{"compound": "Pd₂Se", "space_group": "C2/c, no. 15", "method": "r2SCAN", "average net Bader charge per Pd atom [e]": 0.07, "average net Bader charge per Se atom [e]": -0.14}
{"compound": "BaCu₂Zn", "space_group": "R3m, no. 160", "method": "r2SCAN", "average net Bader charge per Ba atom [e]": 1.14, "average net Bader charge per Cu atom [e]": -0.45, "average net Bader charge per Zn atom [e]": -0.25}